Computed values

FrRbAg2Te2 (space group P-3m1); TPSS; unit-cell volume 224.6 Å³; number of atoms in the cell 6
Pb3S2Br2 (space group R-3m); r²SCAN+rVV10; volume of the unit cell (hexagonal axes, 21 atoms) 624.8 Å³